With r2SCAN and HSE06, we obtain for Cr2 Se4 V1 [C2/m] a static dielectric constant of 12.5.